First-principles data

Al₂NP (Cm, no. 8) by r2SCAN => unit-cell volume 353.4 Å³, number of atoms in the cell 24
Mo₄Al₂Nb₃ (P3̄m1, no. 164) by r2SCAN => unit-cell volume (9 atoms) 147.3 Å³, volume per atom 16.36 Å³